Simulation summary

Calculations on PtLaF7 (P21/c) with r2SCAN shifted to the HSE06 gap yield a n(0) of 1.61, a high-frequency dielectric constant of 2.58, a real part of the complex refractive index at 589 nm of 1.62, an optical anisotropy Δn in the long-wavelength limit of 0.016, an optical anisotropy Δn (589 nm) of 0.017 and an Abbe coefficient of 48.
Calculations on ZrCaSi2O7 (C2) with r2SCAN (remark: signs depend on the cell's orientation) yield a linear electro-optic coefficient r41 of 2.59 pm/V, a linear electro-optic coefficient r43 of -1.92 pm/V, a linear electro-optic coefficient r32 of -1.47 pm/V, a linear electro-optic coefficient r63 of 1.00 pm/V, a linear electro-optic coefficient r52 of 0.98 pm/V and a linear electro-optic coefficient r22 of 0.86 pm/V.
Calculations on Al5Mn8V11 (P4/nmm) with r2SCAN yield a bulk modulus of 106 GPa.
With HSE12s+SOC, we obtain for a (001)-oriented MoTa2O6 surface (P42/mnm) (12.8 Å film) (remark: doubtful: the cell isn't fully relaxed) an E_surf of 2.75 J/m^2.
Calculations on a (001)-oriented CuPtNiSc surface (Pmmm) (PtCu termination above ScNi and, on the other side, ScNi termination above PtCu) with r2SCAN yield a mean surface excess energy per unit area of 1.91 J/m^2 and a mean direction-averaged surface stress (tensile positive) of 2.2 N/m.
Calculations on body-centered cubic Ar with LDA (VWN) yield a calculated energy band gap of 8.11 eV. In experiments on Ar (solid, Fm-3m), the band gap is 14.17 eV (exciton absorption spectrum).
Calculations on a neutral C vacancy in Ti3AlC2 (P63/mmc) (C-rich) with r2SCAN yield an unrelaxed defect formation energy of 3.02 eV and a net moment change of 0.0 μB.
With r2SCAN, we obtain for PtNa2H2F8 (C2/m) an average atomic basin volume of sodium from Bader analysis of 8.1 Å³, an average atomic basin volume of platinum from Bader analysis of 12.3 Å³, an average atomic basin volume of hydrogen from Bader analysis of 1.0 Å³ and an average atomic basin volume of fluorine from Bader analysis of 14.7 Å³.
With r2SCAN+rVV10, we obtain for HfSeTe (P3m1) a bulk modulus of 30 GPa.
With r2SCAN+rVV10, we obtain for a neutral Zn vacancy in ZnMoTeO6 (P21212) (Zn-rich) an unrelaxed defect formation energy of 7.61 eV and a net moment change of 2 μB.
With r2SCAN, we obtain for Y3RhGa3Sn2 (P-62m) an absorptive part of the interband relative permittivity at 0.5 eV of 14, an absorptive part of the interband relative permittivity at 0.75 eV of 11, an absorptive part of the interband relative permittivity at 1 eV of 15, an absorptive part of the interband relative permittivity at 1.25 eV of 21, an absorptive part of the interband relative permittivity at 1.5 eV of 29 and an absorptive part of the interband relative permittivity at 2 eV of 21.
Calculations on a (310)-oriented BeCd2Te3 surface (Cmc21) with r2SCAN yield an E_surf of 0.27 J/m^2.
Calculations on B2 AlCo (+3% shear strain between [001] and [110]) with HSE06 (remark: without LO-TO splitting) yield a top zone-centre optical mode of 364 cm⁻¹.
With r2SCAN, we obtain for AuPdGdSi2 (I-4m2) a total magnetic moment per atom of 0.00 μ_B/atom.
Calculations on the Bi_Ca defect in VBiCa2O6 (Cmc21) (in the growth that favours it most) with r2SCAN with HSE06 band edges yield a formation energy (charge +1, Fermi level at VBM) of -1.81 eV, a formation energy (charge 0, Fermi level at VBM) of 1.25 eV and a formation energy (charge -1, Fermi level at VBM) of 5.05 eV.
Calculations on InYb (Pm-3m) with r2SCAN yield a ħω_p (intraband, unscreened) of 4.67 eV, an energy of the lowest plasmon mode of 11.44 eV, an α_s (opaque sample) of 37 %, a visible light transmittance of a 10 nm film of 20 % and an average interband ε₂ between 800 and 2500 nm of 38.
With HSE06+D3, we obtain for Ga12PoS11 (P31m) a calculated energy band gap of 2.03 eV.
With r2SCAN shifted to the HSE06 gap, we obtain for Zn2SiO4 (Pbca) an energy at which direct absorption first reaches 1 per micrometre of 4.95 eV, a calculated absorption onset relative to the band gap of 0.30 eV, an energy at which direct absorption first reaches 10 per micrometre of 5.88 eV, a direct-transition absorption coefficient α(589 nm) of 0.00 per μm and a photovoltaic efficiency limit of a 0.5 μm film from direct optical transitions of 0.0 %.
Calculations on Sn3ZnRh2Ca2 (Cm) with r2SCAN yield an absorptive part of the interband relative permittivity at 0.5 eV of 65, an absorptive part of the interband relative permittivity at 0.75 eV of 36, an absorptive part of the interband relative permittivity at 1 eV of 27, an absorptive part of the interband relative permittivity at 1.25 eV of 19, an absorptive part of the interband relative permittivity at 1.5 eV of 16 and an absorptive part of the interband relative permittivity at 2 eV of 12.
With HSE06, we obtain for CuCo3Nb2 (R-3m) (-2% biaxial strain in the (10-10) plane) an electronic DOS in a window of about ±0.2 eV centered on the Fermi energy of 0.549 states/eV per atom, an elastic strain energy of 14.76 meV atom⁻¹ and a mean biaxial stress (tension positive) of -9.533 GPa.
Calculations on SiGeO4 (P1) (at 2 GPa) with r2SCAN yield a V/N of 12.3 Å^3/atom.
Calculations on TiBaAs2 (Cmcm) with r2SCAN+rVV10 (remark: has imaginary modes; may be too low, without LO-TO splitting) yield a phonon cut-off frequency ν_max of 329 cm⁻¹.
With r2SCAN+D3(BJ), we obtain for Hg4Se3S (Pm) a V/N of 26.8 Å^3/atom.
Calculations on Bi2Pd3S2 (I213) with PBEsol+SOC yield a superconducting gap Δ of 0.024 meV, a London length λ_L of 85 nm, a superconducting coherence length of 2800 nm, a γ (with electron-phonon mass enhancement) of 6.3 mJ/(K² mol of formula units), a total density of states at E_F (spin up + spin down) of 0.27 per eV per atom and an unscreened plasma energy ħω_pl of 2.7 eV.
With r2SCAN+rVV10 and r2SCAN, we obtain for MoO2(NO3)2 (P21/c) a Fröhlich polaron constant α of conduction electrons of 5.40, a polaron binding energy for electrons of 312 meV and a mean energy of the longitudinal polar phonons of 53 meV.
With HSE06+SOC, we obtain for holes in MgCu2SiTeSe3 (Cm) a Seebeck coefficient (1e+18 cm⁻³ doping, 600 K) of 614 μV K⁻¹, a Seebeck coefficient (1e+19 cm⁻³ doping, 600 K) of 419 μV K⁻¹, a Seebeck coefficient (1e+20 cm⁻³ doping, 600 K) of 245 μV K⁻¹ and a Seebeck coefficient (1e+21 cm⁻³ doping, 600 K) of 118 μV K⁻¹.
Calculations on YbRb2I4 (I4/mmm) with HSE06 yield a calculated energy band gap of 3.12 eV.
Calculations on the Se_i defect in monoclinic As2Se3 with r2SCAN+rVV10 with HSE06 band edges yield an E_ZPL (electron capture, initial charge +2) of 1.15 eV, a lattice relaxation energy for electron capture by the +2 charge state of 0.34 eV, a PL band maximum ħω_max for radiative capture of a CBM electron in charge state +2 of 0.81 eV and a PL FWHM (300 K, electron capture, initial charge +2) of 0.31 eV.
With r2SCAN, we obtain for Mn5PdPt4 (P4/m) a calculated energy band gap of 0.00 eV.
With r2SCAN+rVV10, we obtain for a-Sb24Te44Se32 (remark: a learned potential made the glass) a density ρ of 5.52 g/cc.
Calculations on the (10-11) surface of AlP3 (R-3m) (10.2 Å film) with HSE12 yield a calculated lowest direct band-gap energy E_dir of 1.699 eV.
Calculations on BeB2C2 (Pm) with the RPA on formation and cohesion (on r2SCAN's orbitals) yield a formation energy in the random phase approximation of -0.16 eV/atom and a RPA cohesive energy of 5.88 eV/atom.